DFT results

Q: What does HSE06 hybrid DFT give for a magnesium atom occupying a copper lattice site (Mg<sub>Cu</sub>) in ordered CuGa<sub>0.5</sub>Al<sub>0.5</sub>O<sub>2</sub> [P-3m1]?
A: The transition level above valence band (+1/0) is 2.43 eV and the transition level below conduction band (+1/0) is 0.46 eV.

Task: estimate the HSE06 hybrid DFT result for N vacancy in Ba2ZnN2 [I4/mmm] (remark: further charges may be stable).
Answer: transition level above valence band (+1/0) 1.26 eV and transition level below conduction band (+1/0) 0.01 eV

Task: estimate the r2SCAN meta-GGA result for a tungsten atom occupying a silicon site (W<sub>Si</sub>) in O<sub>66.67</sub>Si<sub>33.33</sub> glass (mean over sites) (remark: the same calculation in HSE06 failed its lab check; a learned potential made the glass).
Answer: transition level above valence band (+2/+1) 1.39 eV, transition level above valence band (+1/0) 3.30 eV and transition level above valence band (0/-1) 5.10 eV

Task: estimate the DD-RSH-CAM result for a vacant sulfur site (Vac<sub>S</sub>) in silicon disulfide [P2<sub>1</sub>/c] (site 4e at 0.25 0.14 0.49).
Answer: transition level above valence band (+2/0) 1.35 eV, transition level below conduction band (+2/0) 3.61 eV, transition level above valence band (0/-1) 4.24 eV, transition level below conduction band (0/-1) 0.72 eV, transition level above valence band (-1/-2) 4.77 eV and transition level below conduction band (-1/-2) 0.18 eV